r²SCAN predicts that ZrNbC in P4/nmm (spin-orbit: if heavy) has a logarithmic mean energy of the phonons that couple in r2SCAN, with any correction for spin-orbit coupling of 17.3 meV, a London penetration depth without defects in r2SCAN, with any correction for spin-orbit coupling of 68 nm, a coherence length without defects in r2SCAN, with any correction for spin-orbit coupling of 27 nm, a spread of the superconducting gap over the Fermi surface in r2SCAN, with any correction for spin-orbit coupling of 72 % and a product of λ and the phonons' mean square energy in r2SCAN, with any correction for spin-orbit coupling of 578 meV².